Formula & Space group & Theory & Remark & Result \\
\hline
La$_2$Ag$_3$Ga & Cm & HSE06 & - & cell volume 292.4 Å³; number of formula units Z 2 \\
CaRuO3 & I4/mcm & PBE & - & cell volume V (20 atoms) 234.5 Å³ \\
LiPdGa$_6$ & P4/mmm & PBE & - & unit cell volume 151.1 Å³; number of atoms in the cell 8 \\
CuSiO$_3$ & Imm2 & SevenNet-0 (machine-learned potential) & - & unit cell volume (20 atoms) 178.4 Å³ \\
AgInZrSe$_3$ & P2$_1$/m & r²SCAN+rVV10 & - & unit cell volume 298.3 Å³; number of atoms in the cell 12 \\
BaEuVO$_4$ & C2 & r²SCAN+U & - & unit cell volume 388.9 Å³; number of atoms in the cell 28 \\
In3P2As & I4/mmm & PET-OMat-S (machine-learned potential) & - & unit cell volume (Z = 2) 264.4 Å³ \\
LaNbO$_4$ & P-4m2 & revTPSS & - & unit-cell volume (6 atoms) 75.62 Å³ \\
ordered Sn$_{0.5}$Ge$_{0.3}$Si$_{0.2}$ & Imm2 & PET-MAD-S 1.6 (machine-learned potential) & - & volume of the conventional unit cell (20 atoms) 565.2 Å³ \\
SrCuSn$_2$Si & I4mm & r2SCAN & - & cell volume V 230.0 Å³; number of formula units Z 2 \\
KNiUTe$_3$ & Cmcm & r²SCAN+rVV10 & - & conventional cell volume 740.6 Å³; number of atoms in the cell 24; volume per atom 30.86 Å³ \\
SnGeSSe & R3m & r2SCAN & - & unit-cell volume (hexagonal axes) 295.8 Å³; number of formula units Z 3 \\
ordered Mg$_{0.5}$Zn$_{0.5}$Hf$_{0.5}$Ti$_{0.5}$N$_2$ & P2/m & HSE06 & - & volume of the unit cell 83.65 Å³; number of atoms in the cell 8 \\
Ti$_2$ZnGa & I4/mmm & PBEsol & - & unit-cell volume (Z = 2) 119.5 Å³ \\
Zn2C & Fm-3m & TM & - & unit cell volume 136.0 Å³; number of atoms in the cell 12; volume per atom 11.33 Å³ \\
Hg$_2$SSe & P3m1 & Stillinger-Weber (force field) & - & conventional cell volume 106.3 Å³; number of formula units Z 1 \\
SrNiIn2 & Cmcm & r2SCAN & - & cell volume V 375.8 Å³; number of formula units Z 4 \\
AlB$_2$NSb$_2$ & P3m1 & PBEsol & - & volume of the unit cell (Z = 1) 94.06 Å³; volume per atom 15.68 Å³ \\
ThPtSi & P63/mmc & r2SCAN & - & cell volume 127.9 Å³; number of atoms in the cell 6 \\
MgBeF$_4$ & I4$_1$/a & r²SCAN0 & - & unit cell volume (Z = 4) 211.7 Å³; volume per atom 8.820 Å³ \\
CdTiO$_3$ & R3c & PBE+U & - & volume of the unit cell (hexagonal axes) 348.6 Å³; number of formula units Z 6 \\
BaReF$_6$ & R-3 & r2SCAN & - & unit cell volume (hexagonal axes) 346.6 Å³; number of formula units Z 3 \\
CuZr2 & I4/mmm & PBEsol & - & unit-cell volume 112.0 Å³; number of formula units Z 2 \\
CeSH & P63/mmc & r2SCAN & - & volume of the conventional unit cell 103.6 Å³; number of formula units Z 2 \\
K$_2$NaAlAs$_2$ & Ibam & PBE+D3 & - & unit cell volume (Z = 4) 647.8 Å³ \\
ScVSi4 & F222 & PET-OMat-S (machine-learned potential) & - & cell volume (Z = 4) 349.1 Å³ \\
SnAu & R-3m & HSE06 & doubtful: it relaxed to a cell whose proportions differ from the given one's by over 8% & unit cell volume (hexagonal axes) 134.8 Å³; number of formula units Z 3; volume per atom 22.47 Å³ \\
TlAg3Cu4Al8Te16 & I-4 & HSEsol & - & unit cell volume (Z = 2) 1860 Å³ \\
ZnHgSeTe & C2 & PBEsol & - & unit-cell volume 900.7 Å³; number of formula units Z 8 \\
In3CdBi & P21/m & PBEsol & - & unit cell volume 260.3 Å³; number of atoms in the cell 10 \\
Y2O2(O2) & C2/m & r²SCAN+rVV10 & - & unit-cell volume (Z = 2) 152.8 Å³ \\
Cd2GaAsS2 & Cmc21 & r²SCAN+rVV10 & - & conventional cell volume (24 atoms) 577.2 Å³ \\